DFT results

Q: What does PBEsol+SOC give for Co2ZnSi in P4/mmm?
A: The density of states within about 0.4 eV of the Fermi level is 0.517 states/eV per atom.

Q: What does r2SCAN+rVV10 give for Tl3In3SnBr8 in R-3m, rhombohedral?
A: The hole mass (in the ab plane) is 0.45 m_e and the hole mass (along c) is 0.40 m_e.

Task: estimate the HSE result for K2AlHF4 in P4/mmm, tetragonal.
Answer: volume 16.1 Å³ per atom

Task: estimate the HSE result for Pt6AuSb in Fm-3m, cubic.
Answer: volume 16.0 Å³ per atom

Task: estimate the r²SCAN result for Hg6STe5 in C222, orthorhombic (cell parameters taken from Cd6STe5).
Answer: mean distance to the nearest neighbour 2.727 Å and mean distance from the Hg site to its 4 nearest neighbours 2.793 Å

Q: What does r2SCAN+rVV10 with HSE06 band edges give for N vacancy in CdCON2H4Cl2 in P-1 (site 2i at 0.23 0.84 0.42) (remark: further charges may be stable)?
A: The zero phonon line (hole capture at charge 0) is 3.66 eV, the relaxation energy (hole capture at charge 0) is 1.51 eV, the mean phonon energy (hole capture at charge 0) is 37 meV, the lower bound on the Huang Rhys factor (hole capture at charge 0) is 40.5, the classical barrier to nonradiative capture (hole capture at charge 0) is 0.76 eV and the emission peak if radiative (hole capture at charge 0) is 2.15 eV.

Task: estimate the r²SCAN result for Bi2ZnB2O7 (bismuth zinc oxyborate) in Pba2, orthorhombic.
Answer: field gradient Vzz (Zn) 2.09 ×10²¹ V/m², field gradient's asymmetry (Zn) 1, quadrupole coupling size (Zn) 6.16 MHz and highest NQR line (Zn) 1.63 MHz

Task: estimate the GGA-PBEsol result for Nb2Ru in I4/mcm, tetragonal (cell parameters taken from Nb2Fe) (remark: without LO-TO splitting).
Answer: highest zone-center phonon frequency 341 cm⁻¹

Task: estimate the r2SCAN+U result for CaV4O4(PO4)4 in P-1, triclinic.
Answer: magnetisation 0.069 T

Task: estimate the BLYP result for a 2D form of W3Mo2S10.
Answer: computed widest gap near the Fermi level 1.768 eV and computed gap between filled and empty levels 1.768 eV

Task: estimate the r²SCAN result for Sc2Mn3Ni in P63/mmc, hexagonal.
Answer: electrons per atom (filled shells, Sc 3d) 2.0, band centre from the Fermi level (filled shells, Sc 3d) -1.65 eV, electrons per atom (filled shells, Mn 3d) 5.7, band centre from the Fermi level (filled shells, Mn 3d) -2.97 eV, electrons per atom (filled shells, Ni 3d) 8.8 and band centre from the Fermi level (filled shells, Ni 3d) -2.22 eV

Task: estimate the HSE06 + SOC result for valence-band holes in Dion–Jacobson RbLaNb2O7 in Imma, orthorhombic (remark: The holes are so heavy that they may hop rather than move in bands, which the calculation assumes).
Answer: Seebeck coefficient at 300 K (doping 1e+18 per cm³) 727 μV/K, Seebeck coefficient at 300 K (doping 1e+19 per cm³) 529 μV/K, Seebeck coefficient at 300 K (doping 1e+20 per cm³) 331 μV/K and Seebeck coefficient at 300 K (doping 1e+21 per cm³) 142 μV/K

Task: estimate the r2SCAN+rVV10 shifted to the HSE06 gap result for Sm(IO3)3·2H2O in P-1, triclinic.
Answer: refractive index at long wavelengths 1.93, electronic permittivity 3.71, refractive index at 589 nm 1.97, birefringence at long wavelengths 0.063, birefringence at 589 nm 0.069 and Abbe number 31

Task: estimate the r²SCAN result for Ca3Cu2Zn in P4/mmm, tetragonal.
Answer: resistivity times mean free path along worst axis 10.2 ×10⁻¹⁶ Ω m²

Task: estimate the r²SCAN result for Zr4Co2In3Sn2 in P2/m.
Answer: formation energy -0.40 eV per atom

Q: What does r²SCAN give for Na8Cu5O10 in Cm, monoclinic?
A: The net magnetic moment is 0.00 μB per atom.

Q: What does r²SCAN give for the (11-20) surface of Co3RhSn4 in P-62m?
A: The surface energy is 1.41 J/m².

Task: estimate the r²SCAN result for Sc2FeAgC in P4/mmm.
Answer: field gradient Vzz (Sc) -7.76 ×10²¹ V/m², field gradient's asymmetry (Sc) 0.22, quadrupole coupling size (Sc) 41.3 MHz, highest NQR line (Sc) 8.80 MHz, field gradient Vzz (Fe) -11.3 ×10²¹ V/m² and field gradient's asymmetry (Fe) 0.00

Task: estimate the GGA-PBEsol result for LiRhF4 in Cmmm, orthorhombic (uniaxial strain ∥ [010]: +2.4%) (remark: without LO-TO splitting).
Answer: highest zone-center phonon frequency 561 cm⁻¹

Task: estimate the r²SCAN result for LaPd2Pt3 in P6/mmm, hexagonal.
Answer: width of hyperbolic range 0.00 eV and mean interband ε2 from 800 to 2500 nm 33

Task: estimate the r2SCAN+rVV10 result for AgScP2S6 in P-31c, trigonal.
Answer: mean phonon frequency (Ag) 41 cm-1, mean phonon frequency (Sc) 211 cm-1, mean phonon frequency (P) 410 cm-1 and mean phonon frequency (S) 248 cm-1

Q: What does HSE give for Ca2MgGeN in P4/mmm?
A: The elastic constant C44 is 67.62 GPa, the Poisson's ratio (Hill average) is 0.181, the longitudinal speed of sound in a polycrystal is 6.536 km/s, the transverse speed of sound in a polycrystal is 4.078 km/s and the elastic Debye temperature is 494.2 K.

Q: What does r2SCAN+rVV10 give for CsTlHgCl6 in P312, trigonal?
A: The hole mass (in the ab plane) is 8.1 m_e and the hole mass (along c) is 30 m_e.

Task: estimate the r²SCAN result for Nb3Si in I-4, tetragonal (at a temperature of 300 K).
Answer: frequency below which heat is carried in 100 nm grains (50%) 77 cm-1 and frequency below which heat is carried in 100 nm grains (90%) 152 cm-1